* MnRuIr2 in I4/mmm, 193Ir Mössbauer spectrum: r2SCAN meta-GGA Ir IS vs. Ir metal 0.78 mm/s
* Na<sub>3</sub>PbCl<sub>6</sub> in R-3: r2SCAN+rVV10 average net Bader charge per Na atom 0.89 e, average net Bader charge per Pb atom 1.54 e, average net Bader charge per Cl atom -0.70 e
* TiTaRe<sub>2</sub>Mo<sub>4</sub> in R-3m: DFT (PBEsol) elastic tensor component C<sub>33</sub> 434.9 GPa, elastic tensor component C<sub>44</sub> 143.4 GPa, Poisson's ratio (Voigt–Reuss–Hill average) 0.298, longitudinal sound velocity v<sub>l</sub> (polycrystalline) 5.828 km/s, polycrystalline shear wave velocity 3.125 km/s, θ<sub>D</sub>^el 418.6 K
* La8IrIn3 in P63mc: r2SCAN meta-GGA (ρλ)_max (worst transport axis) 138 ×10⁻¹⁶ Ω m²